| crystal | space group | functional | remark | result |
|---|---|---|---|---|
| monoclinic Li₅Cd₂In₂Bi₅ | C2/m | r2SCAN+rVV10 | - | unit-cell volume (28 atoms) 780.4 Å³ |
| zinc-blende lead telluride | - | HSEsol | - | volume of the unit cell 373.6 Å³; number of atoms in the cell 8 |
| tetragonal Si₄C₃Ge | P4̄m2 | PBE+D3(BJ) | - | volume of the unit cell 98.18 Å³; number of formula units Z 1; volume per atom 12.27 Å³ |
| orthorhombic AgCu₂AsS₄ | Fmm2 | GGA-PBEsol | - | cell volume (32 atoms) 611.3 Å³ |
| orthorhombic V₃Nb₃Pt₂ | Pmm2 | r²SCAN | - | unit cell volume (Z = 1) 124.7 Å³ |
| Cu8In2Sb | C2/m | SevenNet-0 (machine-learned potential) | doubtful | cell volume (Z = 2) 333.2 Å³; volume per atom 15.15 Å³ |
| tetragonal CuBiTe₂ | I4̄2d | GGA-PBEsol | - | unit cell volume 525.9 Å³; number of formula units Z 4 |
| Mg5AgIn | P4/mmm | rSCAN | - | unit cell volume (7 atoms) 153.4 Å³ |
| tetragonal Hf₂Cu₂PbSiAs₂ | P4̄m2 | HSE | - | volume of the conventional unit cell (8 atoms) 139.1 Å³ |
| orthorhombic Ta₃Ge₅ | Pmmm | GGA-PBE | - | volume of the conventional unit cell (8 atoms) 136.7 Å³ |
| monoclinic MgSiO₂(OH)₂ | Pm | r²SCAN | - | unit cell volume 57.76 Å³; number of formula units Z 1; volume per atom 7.220 Å³ |
| cubic NaFeO₃ | Fd3̄m | GGA-PBE | - | cell volume V 918.4 Å³; number of atoms in the cell 80 |
| monoclinic YLuBi₂O₈ | C2 | GGA-PBEsol | - | cell volume V (24 atoms) 308.0 Å³ |
| trigonal Cs₃SrSn₂Br₉ | P3̄m1 | r2SCAN+rVV10 | - | volume of the unit cell (15 atoms) 596.2 Å³; volume per atom 39.75 Å³ |
| triclinic Al₂H₃F₃ | P1 | r²SCAN | - | cell volume V (Z = 2) 157.9 Å³; volume per atom 9.870 Å³ |
| cubic Be₄S₃O | P4̄3m | GGA-PBEsol | - | volume of the conventional unit cell 96.41 Å³; number of formula units Z 1 |
| orthorhombic KAuThTe₃ | Cmcm | r2SCAN+rVV10 | - | volume of the unit cell 791.8 Å³; number of atoms in the cell 24 |
| tetragonal Rb₂MgI₂Cl₂ | I4/mmm | MACE-MPA-0 (machine-learned potential) | - | cell volume V 585.3 Å³; number of formula units Z 2 |
| tetragonal In₄AgAl₃ | P4/mmm | vdW-DF3-opt1 | - | cell volume V 169.1 Å³; number of atoms in the cell 8 |
| monoclinic NiPt₅Cu₄Ga₂ | C2/m | HSE | - | cell volume V 323.8 Å³; number of formula units Z 2 |
| Fe2IrAu | C2/m | HSE | - | volume of the unit cell (8 atoms) 115.4 Å³ |
| monoclinic Ag₃(O₂)F₂ | C2/m | r²SCAN | - | cell volume V 189.7 Å³; number of atoms in the cell 14 |
| Fr2Sr2BiAs | P4mm | r2SCAN+rVV10 | - | cell volume V (Z = 1) 273.1 Å³ |
| hexagonal yttrium amide (Y(NH₂)₃) | P6₃/m | r2SCAN+D3 | - | volume of the conventional unit cell 225.6 Å³; number of formula units Z 2 |
| rhombohedral Al₃B₂As₅ | R3m | r²SCAN | - | unit cell volume (hexagonal axes) 577.8 Å³; number of atoms in the cell 30; volume per atom 19.26 Å³ |
| CoPt4Ni | P4/mmm | EAM (force field) | - | conventional cell volume (6 atoms) 81.13 Å³ |
| rhombohedral AlGaS₃ | R3c | GGA-PBEsol | - | volume of the unit cell (hexagonal axes) 528.8 Å³; number of formula units Z 6; volume per atom 17.63 Å³ |
| RbKNaSb | F-43m | HSE | - | conventional cell volume 556.9 Å³; number of formula units Z 4 |
| tetragonal Hf₃C₂N | I4/mmm | GGA-PBEsol | - | cell volume 143.1 Å³; number of formula units Z 2 |
| monoclinic vanadium dioxyfluoride (VO₂F) | Pm | r2SCAN+U+rVV10 | - | cell volume (Z = 2) 90.96 Å³ |
| trigonal Sc₂CuGa₃ | P3m1 | GGA-PBEsol | - | volume of the unit cell 100.6 Å³; number of formula units Z 1; volume per atom 16.77 Å³ |
| trigonal HfHgTe₂ | P3m1 | PET-OMat-S (machine-learned potential) | - | unit-cell volume 147.6 Å³; number of atoms in the cell 4; volume per atom 36.91 Å³ |